Calculations on Mg₅ZnS₂Te₄ (Cm) with hybrid DFT (HSE06) yield a density of 3.644 g/cm³, a mean distance to the nearest neighbour of 2.546 Å, a lattice constant a of 7.474 Å, a lattice constant b of 13.15 Å, a lattice constant c of 7.474 Å and a β of the conventional cell of 109.2 °. With DFT (r2SCAN), we obtain for Ba₂Pd₆BiAs (R3̄m) a unscreened plasma energy of free electrons of 2.72 eV, a least unscreened plasma energy over polarisations of 2.19 eV, a lowest plasmon of 9.42 eV, a sunlight absorbed by an opaque piece of 51 %, a daylight through a 10 nm film of 30 % and a width of hyperbolic range of 0.00 eV. With DFT (r2SCAN), we obtain for Te 3d core-level photoemission in PtTe (R3̄m) (reference: NiTe2, in space group 164) a binding energy from the Fermi level of 572.80 eV, a binding energy shift of 0.18 eV, an initial state part of the shift of 0.11 eV and a screening part of the shift of 0.07 eV. Calculations on Fr₂MnBr₄ (P2₁/m) with r2SCAN+U+rVV10 shifted to the HSE06 gap yield a refractive index at long wavelengths of 1.75, an electronic permittivity of 3.05, a refractive index at 589 nm of 1.78, a birefringence at long wavelengths of 0.011, a birefringence at 589 nm of 0.011 and a Abbe number of 34. Calculations on V6CoSi (Pm-3) with DFT (r2SCAN) yield an interband ε2 (3 eV) of 18 and an interband ε2 (5 eV) of 11. With optB86b-vdW+SOC, we obtain for Ni4N (Pm-3m) a net magnetic moment of 0.26 μB per atom. With DFT (PBEsol), we obtain for AgTlSe₂ (R3̄m) ((112̄0) biaxial strain, ε∥ = +2.4%, ε⊥ = 0) a lowest optical phonon at the zone centre (negative if imaginary) of 45.59 cm⁻¹. Calculations on BABF (BaAl(BO₃)F₂) (P6̄2c) with DFT (r2SCAN) yield a bulk modulus of 79 GPa.